Q: What does r2SCAN give for Zr2Ni2GaSb [I-42d]?
A: The E_f is -0.80 eV per atom.

Task: estimate the r2SCAN-L result for rhombohedral CsGeBr3.
Answer: E_f -1.20 eV per atom

Q: What does r2SCAN give for Al1 Fe1 Os2 [P-3m1, No. 164]?
A: The E_f is -0.04 eV per atom.

Q: What does r2SCAN+rVV10 give for C15H12BrNO2S [P-1]?
A: The E_f is -0.12 eV per atom.

Q: What does r2SCAN+rVV10 give for As1 K3 S3 [P2_13, No. 198]?
A: The E_f is -1.13 eV per atom.

Task: estimate the r2SCAN result for V5Cr [Cmmm].
Answer: E_f 0.02 eV per atom

Task: estimate the HSE06 result for InAl4N5 [Cmc21].
Answer: E_f -1.15 eV per atom

Q: What does PBEsol give for Al1 As5 In4 [I-4, No. 82]?
A: The E_f is -0.24 eV per atom.

Q: What does PET-OMAD-S (machine-learned potential) give for ZrTaV2Ge2 [P4mm]?
A: The E_f is -0.59 eV per atom.

Q: What does r2SCAN give for Pt1 Y3 Zn3 [Imm2, No. 44]?
A: The E_f is -0.64 eV per atom.

Q: What does r2SCAN give for a substitutionally disordered alloy of Cr0.75V2.25Ge [Pm-3n, No. 223]?
A: The E_f is -0.30 eV per atom.

Task: estimate the PET-OMat-S (machine-learned potential) result for Hg1 S1 Se4 Zn4 [R3m, No. 160].
Answer: E_f -0.60 eV per atom

Task: estimate the PET-OMat-S (machine-learned potential) result for Ag1 Ga1 Pt2 [I4/mmm, No. 139].
Answer: E_f -0.32 eV per atom

Q: What does r2SCAN give for Ge3 Ir4 Sc1 Sr2 [P-4m2, No. 115]?
A: The E_f is -0.75 eV per atom.

Task: estimate the MS0 result for AlSBr [C2/m] (remark: doubtful: it includes the strain energy of another functional's geometry).
Answer: E_f -1.27 eV per atom

Q: What does r2SCAN+rVV10 give for At1 Br2 Li3 [Cc, No. 9]?
A: The E_f is -1.51 eV per atom.